DFT results

We ran MACE-MPA-0+D3(BJ) (machine-learned potential) on La2AlInO6 (P21/c, monoclinic) and found that its conventional cell volume (20 atoms) is 250.4 Å³.
When C7H10O5 (P21, monoclinic) is calculated with rVV10, the conventional cell volume (Z = 2) is 381.1 Å³ and the volume per atom is 8.661 Å³.
We ran DFT-r2SCAN on Ga3AsN2 (Cmc21, orthorhombic) and found that its conventional cell volume (Z = 4) is 344.9 Å³.
When Na2ReBr6 (sodium hexabromorhenate(IV)) (P21/c, monoclinic) is calculated with r2SCAN+rVV10, the conventional cell volume is 489.2 Å³ and the number of formula units Z is 2.
We ran DFT-r2SCAN on Cs2CaI4 (I4/mmm, tetragonal) and found that its conventional cell volume (14 atoms) is 725.1 Å³ and its volume per atom is 51.80 Å³.
When alpha-niobium(IV) oxide (I41/a, tetragonal) is calculated with optB88-vdW, the conventional cell volume is 1143 Å³ and the number of atoms in the cell is 96.
We ran DFT-PBE on In8As5Sb3 (Pm, monoclinic) and found that its conventional cell volume is 514.8 Å³, its number of formula units Z is 1 and its volume per atom is 32.17 Å³.
We ran r2SCAN+D4 on 3C-carborundum (F-43m, cubic) and found that its conventional cell volume is 82.01 Å³, its number of atoms in the cell is 8 and its volume per atom is 10.25 Å³.
We ran PET-OMAD-S+D3(BJ) (machine-learned potential) on TeBr (P-1, triclinic) and found that its conventional cell volume (8 atoms) is 232.4 Å³.
When RbSc(SO4)2 (C2/m, monoclinic) is calculated with DFT-r2SCAN, the conventional cell volume (24 atoms) is 375.4 Å³.
When Ti12Mo2FeNi (Cmmm, orthorhombic) is calculated with DFT-r2SCAN, the conventional cell volume (32 atoms) is 506.8 Å³ and the volume per atom is 15.84 Å³.
We ran DFT-r2SCAN on Pd7Au3 (C2/m) and found that its conventional cell volume (Z = 2) is 314.0 Å³ and its volume per atom is 15.70 Å³.
When CBi2 (P-3, trigonal) is calculated with r2SCAN+rVV10, the conventional cell volume is 2124 Å³ and the number of formula units Z is 26.
When Ba6N3ClF2 (P-3m1) is calculated with r2SCAN+rVV10, the conventional cell volume is 288.2 Å³, the number of formula units Z is 1 and the volume per atom is 24.02 Å³.
When cubic CsPbF3 (Pm-3m) is calculated with PET-OMat-S+D3(BJ) (machine-learned potential), the conventional cell volume is 115.3 Å³ and the number of formula units Z is 1.
When InP (indium monophosphide) is calculated with DFT-PBEsol, the conventional cell volume is 203.1 Å³ and the number of formula units Z is 4.